First-principles data

Task: estimate the MACE-MPA-0 (machine-learned potential) result for Fe3Co2Ni7 (space group Pmm2).
Answer: conventional cell volume 134.3 Å³ and number of formula units Z 1